Calculated properties

- Zn4P6N12S (I-43m): r2SCAN largest Pockels coefficient 0.94 pm/V, largest n3r 8.12 pm/V, largest n3r over the permittivity along the field 1.00 pm/V, refractive index 2.055
- samarium aluminate (Pnma): r2SCAN (remark: of the electrons alone, at long wavelengths) birefringence 0.0396
- HfSnSi2O7 (C2): r2SCAN elastic constant (C44) 85.0 GPa, elastic constant (C55) 93.0 GPa, elastic constant (C66) 55.6 GPa, elastic constant (C15) -10.5 GPa, elastic constant (C25) 30.7 GPa, elastic constant (C35) 17.0 GPa
- dicalcium ruthenate (Pbca), (1 0 0) face, O termination above O and Ca2Ru: r2SCAN surface energy 1.20 J/m²
- LaRhH6 (R-3m), spin-restricted: r2SCAN volume 9.6 Å³ per atom
- Ti2Mn3CoGa2 (Pn-3m): r2SCAN shear modulus 64 GPa, Young's modulus 153 GPa
- Tl4Ca3F10 (I4/mmm): r2SCAN hole mass (in the ab plane) 1.6 m_e
- Pd4BiP (P21/m): r2SCAN nearest neighbours (Pd–P) 2.30 Å, nearest neighbours (Pd–Bi) 2.83 Å
- Ti4Cr2Ga3C3 (C2/c): r2SCAN electrons per atom (filled shells, Ga 4p) 2.3, band centre from the Fermi level (filled shells, Ga 4p) -3.15 eV, electrons per atom (filled shells, C 2p) 3.3, band centre from the Fermi level (filled shells, C 2p) -4.09 eV
- HfTa5C4 (C2/m): r2SCAN states at Fermi level with spin-orbit coupling 0.28 per eV per atom, cohesive energy with spin-orbit coupling 8.10 eV/atom
- CuGa4 (Cmcm): r2SCAN elastic constant (C44) 35.4 GPa, elastic constant (C55) 18.4 GPa, elastic constant (C66) 28.5 GPa
- ordered Mg2Sn0.75Ge0.25 (Pm-3m): HSE06 calculated least direct gap 0.37 eV, calculated band gap with spin-orbit coupling 0.22 eV, calculated least direct gap with spin-orbit coupling 0.22 eV